First-principles data

At the DFT (r2SCAN) level, Sr2LaCu2Si2S (space group R-3m) shows a magnetic moment of 0.00 μB per formula unit.
At the DFT (LDA) level, orthorhombic tungsten vanadium telluride WVTe4 (space group No. 38) (remark: another spin order may be lower) shows a magnetic moment of 0.89 μB per formula unit.
According to DFT (PBE), CsTl2LuF6 (space group P21/c) has a magnetic moment of 0.00 μB per formula unit.
At the DFT (r2SCAN) level, VCu3 (space group P63/mmc) shows a magnetic moment of 0.00 μB per formula unit.
At the DFT (r2SCAN) level, RbLiHfF6 (space group Cmcm) shows a magnetic moment of 0.00 μB per formula unit.
At the DFT (PBE) level, L11 PtCo (remark: not the ground state) shows a magnetic moment of 0.00 μB per formula unit.
According to DFT (r2SCAN), Ir7Si17 (space group Fm-3m) has a magnetic moment of 0.00 μB per formula unit.
According to DFT (r2SCAN), CrB-type MnB has a magnetic moment of 2.10 μB per formula unit.
At the DFT (r2SCAN) level, monoclinic Cu16Zn7CrSn8S32 (space group No. 5) (remark: the magnetic order is undecided) shows a magnetic moment of 4.00 μB per formula unit.
At the DFT (r2SCAN) level, hexagonal titanium manganese germanide Ti2Mn3Ge (space group No. 194) (remark: the magnetic order is undecided) shows a magnetic moment of 1.05 μB per formula unit.
At the r2SCAN+rVV10 level, orthorhombic Cs-Pt-Ga compound CsPtGa (space group No. 67) shows a magnetic moment of 0.21 μB per formula unit.
At the r2SCAN+rVV10 level, tetragonal DyAg16Ga8Al7Te32 (space group No. 82) (remark: 4f moments left out) shows a magnetic moment of 0.00 μB per formula unit.
At the r2SCAN+rVV10 level, monoclinic AuSc2GeTe5 (space group No. 10) shows a magnetic moment of 0.00 μB per formula unit.
According to DFT (r2SCAN), Zr2Os3Al (space group P63/mmc) has a magnetic moment of 1.51 μB per formula unit.
According to AM05+U, Ag2FeSnS4 (space group Fmm2) has a magnetic moment of 0.00 μB per formula unit.
At the r2SCAN+rVV10 level, tetragonal Cs3(AsF6)F (space group No. 127) shows a magnetic moment of 0.00 μB per formula unit.